Computed values

## lanthanum silver sulfide (La5AgS8) (I-4, No. 82)
HSE06 results
effective mass of electrons: 0.70 mₑ

## C4H14MoN2S4 (P-1, No. 2)
r²SCAN+rVV10 results
effective mass of electrons: 6.50 mₑ

## LiCa2AuN2 (P42/mnm)
r2SCAN results
effective mass of electrons: 0.91 mₑ

## MgZn5S3Se3 (P3m1)
OFR2 results
effective mass of electrons: 0.17 mₑ

## cesium lithium yttrium oxide (CsLiY2O4) (Cmcm, No. 63)
r2SCAN results
effective mass of electrons: 0.68 mₑ

## strontium aluminum molybdenum oxide (Sr4AlMoO8) (Cmmm, No. 65)
r²SCAN+U results
effective mass of electrons: 1.30 mₑ

## potassium strontium osmium oxide (KSrOsO4) (I4mm, No. 107)
r2SCAN results
effective mass of electrons: 0.79 mₑ

## RbCu2TaTe4 (Ama2)
r²SCAN+rVV10 results
effective mass of electrons: 2.00 mₑ

## NaTl2PaS4 (P2/m)
r²SCAN+rVV10 results
effective mass of electrons: 2.80 mₑ

## RbLi2BrCl2 (Immm, No. 71), -1.6% uniaxial strain parallel to [010]
r²SCAN+rVV10 results
effective mass of electrons: 0.41 mₑ

## ordered Zn0.8Hg0.2S (R3m, No. 160)
r2SCAN results
effective mass of electrons: 0.18 mₑ

## As2Te2Se (R-3m, No. 166)
r²SCAN, over all directions results
effective mass of electrons: 0.13 mₑ

## potassium silver iodide (K2AgI3) (Pnma, No. 62)
r²SCAN+rVV10 results
effective mass of electrons: 0.33 mₑ

## calcium yttrium niobium oxide (Ca2YNbO6) (Pc, No. 7)
r2SCAN results
effective mass of electrons: 3.60 mₑ

## Ba2CuO2F (R-3m, No. 166)
LDA+U results
effective mass of electrons: 0.92 mₑ

## AgInTe2 (P-4m2)
r²SCAN+rVV10 results
effective mass of electrons: 0.06 mₑ

## ordered Ge1.5Si1.5N4 (C2, No. 5), lattice parameters set to Sn3Si3N8 values
PBEsol results
effective mass of electrons: 0.23 mₑ

## CsBiTeO6 (P312, No. 149)
r2SCAN results
effective mass of electrons: 0.62 mₑ

## neodymium manganese vanadium oxide (NdMn3V4O12) (R-3, No. 148)
r²SCAN+U results
effective mass of electrons: 2.70 mₑ

## In2Te2S (Imm2, No. 44)
r²SCAN+rVV10 results
effective mass of electrons: 0.16 mₑ

## LaHCl2 (P6_3/mmc, No. 194)
r²SCAN+rVV10 results
effective mass of electrons: 3.60 mₑ

## orthorhombic Bi2Se3, +1.5% uniaxial strain parallel to [010]
PBEsol results
effective mass of electrons: 0.20 mₑ
lab value: unstrained Bi2Se3 (trigonal, R-3m): electron mass = 0.15 m_e (density-of-states)

## iron oxide (Fe5O8) (C2/m, No. 12)
r²SCAN+U results
effective mass of electrons: 2.30 mₑ

## Ag2Al2SeS3 (C2, No. 5)
PBEsol results
effective mass of electrons: 0.19 mₑ